| formula | symmetry | method | result |
|---|---|---|---|
| SrAl2ThO6 | Pmma | r²SCAN | cell volume V (20 atoms) 215.2 Å³ |
| NaLi2BN2 | I4/mmm | PET-OMAD-S+D3(BJ) (machine-learned potential) | conventional cell volume (Z = 2) 119.5 Å³ |
| Li₂SiO₃ (lithium metasilicate) | Cmc2₁ | PBEsol | unit-cell volume 235.8 Å³; number of atoms in the cell 24 |
| Si₃P₄ | P31c | PBEsol | conventional cell volume 556.8 Å³; number of formula units Z 4 |
| Cs7Cu2Bi3 | R-3m | r²SCAN | cell volume V (hexagonal axes) 1662 Å³; number of atoms in the cell 36 |
| Ti6Pd2Cd | I4/mmm | r²SCAN | volume of the conventional unit cell (Z = 2) 300.4 Å³ |
| ScHf₄Fe₅ | P4/mmm | MACE-MPA-0 (machine-learned potential) | volume of the unit cell 154.2 Å³; number of formula units Z 1 |
| YCuSn | P4/nmm | r²SCAN | conventional cell volume 131.9 Å³; number of atoms in the cell 6 |
| RbSc5Te7Se | Cm | PBEsol | volume of the unit cell 831.3 Å³; number of formula units Z 2 |
| 9R-barium ruthenate | R-3m | r²SCAN | unit cell volume (hexagonal axes) 621.5 Å³; number of atoms in the cell 45 |
| TiIr₃O₈ | P2 | PBEsol | conventional cell volume 124.4 Å³; number of formula units Z 1; volume per atom 10.37 Å³ |
| Rb2CaBr2I2 | I4/mmm | r²SCAN+D3(BJ) | cell volume V (14 atoms) 577.7 Å³ |